r2SCAN with HSE06 band edges run on orthorhombic BaBe2Si2O7 in Pmn21, O-site N, site 2a at 0 0.78 0.41 finished: charge-state transition level (+3/+2) under the CBM = 7.32 eV, acceptor ionization energy (0/-1) = 2.76 eV, charge-state transition level (0/-1) under the CBM = 4.88 eV
HSE06 run on cubic Ba2InSbO6 in Fm-3m, In-site Mg (remark: further charges may be stable) finished: charge-state transition level (+1/-1) under the CBM = 2.11 eV
HSE06 run on 4H-SiC, C-site P, site 2a at 0 0 0.19 (remark: further charges may be stable) finished: donor ionization energy (+1/0) = 0.05 eV; vs experimental value: SiC (4H, P63mc): defect level below the conduction band = 93 meV (for P, donor, deeper of two levels)
r2SCAN with HSE06 band edges run on rhombohedral ZnInGaO4 in R3m, In-site Si (remark: further charges may be stable) finished: donor ionization energy (+1/0) = 0.03 eV
r2SCAN with HSE06 band edges run on Ba2ZrTiO6 in Fm-3m, Ti on Zr's site (remark: further charges may be stable) finished: charge-state transition level (+2/0) under the CBM = 3.08 eV, acceptor ionization energy (0/-1) = 3.58 eV
r2SCAN with HSE06 band edges run on orthorhombic RbHfF5 in Cmce, Hf-site Sc finished: donor ionization energy (+1/0) = 8.33 eV, acceptor ionization energy (0/-1) = 1.76 eV, charge-state transition level (0/-1) under the CBM = 7.36 eV
DD-RSH-CAM run on tetragonal Cu3Ga3SiSe8 in P-4, Cu-site Cr, site 1a at 0 0 0 finished: donor ionization energy (+1/0) = 0.97 eV
HSE06 run on anatase (TiO2), O-site F (remark: further charges may be stable) finished: donor ionization energy (+1/0) = 0.00 eV
r2SCAN with HSE06 band edges run on KNaLaNbO5 in P4/nmm, Ti on Nb's site (remark: further charges may be stable) finished: donor ionization energy (+1/0) = 4.20 eV, acceptor ionization energy (0/-1) = 1.29 eV, charge-state transition level (0/-1) under the CBM = 3.78 eV
r2SCAN+rVV10 with HSE06 band edges run on HgCd3Te4 in P-4m2, Tm on Hg's site (remark: 4f levels left out) finished: donor ionization energy (+1/0) = 0.01 eV
HSE06 run on rutile SnO2 in P42/mnm, Sn-site As finished: donor ionization energy (+1/0) = 0.03 eV
r2SCAN+rVV10 with HSE06 band edges run on monoclinic SbPO4 in P21/m, O-site N, site 2e at 0.83 0.25 0.33 finished: donor ionization energy (+1/0) = 5.46 eV, acceptor ionization energy (0/-1) = 1.48 eV, charge-state transition level (0/-1) under the CBM = 3.98 eV
r2SCAN with HSE06 band edges run on Ca2HfZrO6 in P21/c, Ca vacancy (remark: further charges may be stable) finished: charge-state transition level (+3/+2) under the CBM = 5.17 eV, charge-state transition level (+2/-1) referenced to the VBM = 1.13 eV, charge-state transition level (+2/-1) under the CBM = 4.72 eV, charge-state transition level (-1/-2) referenced to the VBM = 1.30 eV, charge-state transition level (-1/-2) under the CBM = 4.56 eV
r2SCAN with HSE06 band edges run on monoclinic HfO2 in P21/c, N on O's site, site 4e at 0.43 0.17 0.66 finished: charge-state transition level (+3/+2) under the CBM = 4.76 eV, acceptor ionization energy (0/-1) = 2.10 eV, charge-state transition level (0/-1) under the CBM = 3.59 eV
r2SCAN with HSE06 band edges run on Ba2NdSbO6 in R-3, N on O's site (remark: further charges may be stable; 4f levels left out) finished: charge-state transition level (+3/+2) under the CBM = 5.30 eV
r2SCAN with HSE06 band edges run on orthorhombic Ca2GeO4 in Pnma, O-site N, site 4c at 0.41 0.25 0.26 finished: charge-state transition level (+3/+2) under the CBM = 4.74 eV, charge-state transition level (+2/0) referenced to the VBM = 1.31 eV, charge-state transition level (+2/0) under the CBM = 4.15 eV, acceptor ionization energy (0/-1) = 2.81 eV, charge-state transition level (0/-1) under the CBM = 2.65 eV